First-principles data

Within r2SCAN, Cs3F7Ru (space group P4/mbm, tetragonal) is found to have an energy above hull of 0.0 meV/atom, a cohesive energy of 3.98 eV/atom and a density of 4.67 g/cm³.
Within r2SCAN, BPtTa (space group Cmcm, orthorhombic) is found to have a mean Bader charge (Ta) of 1.65 e, a mean Bader charge (Pt) of -0.84 e and a mean Bader charge (B) of -0.81 e.
The (110) surface of Ba2Cu2O5 (space group Pna21) (ending in O (out of BaO) over Cu, Ba, half a plane of O, Ba (out of BaO) and BaO, from the bulk band edges) was studied in r2SCAN, where its surface electron affinity equals 2.8 eV.
A Mg-on-Sc substitution in Bi3O6Sc (space group R-3, rhombohedral) (3a site (0, 0, 0), most favorable growth conditions for the defect) was studied in r2SCAN with HSE06 band edges, where its formation energy with Fermi level in mid gap equals -0.57 eV.
A two-dimensional (2D) nanosheet of Se4TeV (space group P-1, triclinic) (1-layer slab) was studied in r2SCAN+D3(BJ), where its cleavage energy equals 0.4 J/m2.
Within r2SCAN+rVV10, CaMg4Te5 (space group C2/m, monoclinic) is found to have a density of 4.74 g/cm³, an energy above competing phases of 41 meV/atom and a cohesive energy of 3.37 eV/atom.
Within GW (G0W0 from r2SCAN), Cs2HfNa2Te4 (space group C222, orthorhombic) is found to have a calculated band gap of 3.7 eV.
Within DD-RSH-CAM, a Cl-on-S substitution in P2S6Zr (space group P4_2/m, tetragonal) (on the crystallographic 8k site with (x, y, z) = (0.21, 0.31, 0.18)) is found to have a transition level above valence band (+1/-1) of 1.97 eV and a transition level below conduction band (+1/-1) of 1.07 eV.
Within SevenNet-0 (machine-learned potential), KSTl (space group P2_1/m, monoclinic) is found to have a bulk modulus of 12 GPa.
Within r2SCAN, HfPd4Au3 (space group I4/mmm) is found to have a states at Fermi level with spin-orbit coupling of 0.47 per eV per atom.
K2PbCl4F2 (space group C2/m) was studied in r2SCAN+rVV10, where its nearest neighbours (Pb–F) equals 2.10 Å, its nearest neighbours (Pb–Cl) equals 2.51 Å and its nearest neighbours (K–F) equals 2.63 Å.
rubidium fluoroberyllate (space group Pnma, orthorhombic) was studied in r2SCAN, where its highest phonon frequency equals 884 cm-1, its highest longitudinal phonon frequency at gamma equals 884 cm-1, its mean phonon frequency equals 280 cm-1, its Debye temperature of the mean phonon frequency equals 537 K, its widest phonon gap equals 243 cm-1 and its zero point energy equals 52.0 meV/atom.
Within r2SCAN+rVV10, Br4PuSr (space group R-3m, rhombohedral) is found to have a site moments (Pu) of 5.63 μB.
Within HSE06, a C-on-N substitution next to a P-on-Si substitution in beta-trisilicon tetranitride (space group P6_3/m, hexagonal) is found to have a binding energy (positive if they attract) (C_N(+1) + P_Si(+1) → C_N–P_Si(+2)) of -0.29 eV, a binding energy (positive if they attract) (C_N(0) + P_Si(+1) → C_N–P_Si(+1)) of 0.48 eV, a binding energy (positive if they attract) (C_N(-1) + P_Si(+1) → C_N–P_Si(0)) of 1.52 eV and a binding energy (positive if they attract) (C_N(-1) + P_Si(-1) → C_N–P_Si(-2)) of -0.07 eV.
AuTa (space group P4/mmm, tetragonal) (lattice parameters set to TaPt values) was studied in TPSS, where its calculated band gap equals 0.0 eV.
Within r2SCAN, the (100) face of cubic spinel zinc indate is found to have a surface energy of 1.1 J/m2.
HgKO9P3 (space group P2_12_12_1, orthorhombic) was studied in r2SCANh, where its static permittivity equals 6.
AsNi2Sb (space group Pmmn, orthorhombic) was studied in r2SCAN, where its bulk modulus equals 134 GPa.
BRu2V (space group P6_3/mmc, hexagonal) was studied in r2SCAN, where its energy of formation equals -0.1 eV/atom.
Within r2SCANh, AuBr3FeI (space group P1, triclinic) is found to have a calculated band gap of 1.6 eV.
NiPt3Ag2 (space group P-3m1) was studied in r2SCAN, where its width of hyperbolic range equals 0.00 eV and its mean interband ε2 from 800 to 2500 nm equals 34.
Within r2SCAN, Hg2Mg4Rh5 (space group I4/mmm, tetragonal) is found to have a net moment of 0.0 μB/atom.
Within r2SCAN+rVV10, amorphous 91.3SiO2·5.4Al2O3·3.3P2O5 (remark: a learned potential made the glass; the cells have voids; this method failed its lab check; its conductivities tend to be low) is found to have a Allen-Feldman thermal conductivity (100 K) of 0.439 W/(m K), a Allen-Feldman thermal conductivity (150 K) of 0.611 W/(m K), a Allen-Feldman thermal conductivity (200 K) of 0.732 W/(m K), a Allen-Feldman thermal conductivity (250 K) of 0.820 W/(m K), a Allen-Feldman thermal conductivity (400 K) of 0.979 W/(m K) and a Allen-Feldman thermal conductivity (500 K) of 1.04 W/(m K).
an AlSb/GaAsSb (Sb content 87.5%) heterostructure on GaSb(001) was studied in HSE06+SOC, where its electron barrier from the first layer into the second equals -0.592 eV, its hole barrier from the first layer into the second equals -0.426 eV, its calculated first layer's gap equals 1.456 eV and its calculated second layer's gap equals 0.438 eV.